At the r²SCAN level, GaCu₂YSi in I4mm, No. 107 shows a volume of the conventional unit cell of 162.1 Å³ and a number of formula units Z of 2.
At the TM level, ZrTiCGe in P6̄m2, No. 187 shows a volume of the unit cell (Z = 2) of 117.5 Å³ and a volume per atom of 14.69 Å³.
At the r2SCAN+rVV10 level, Ga₁₂SbAs₂P₉ in Cm, No. 8 shows a cell volume of 1013 Å³, a number of formula units Z of 2 and a volume per atom of 21.10 Å³.
According to PET-OMat-S (machine-learned potential), AlGaIn₂Te₄ in C2, No. 5 has a conventional cell volume of 558.8 Å³ and a number of formula units Z of 2.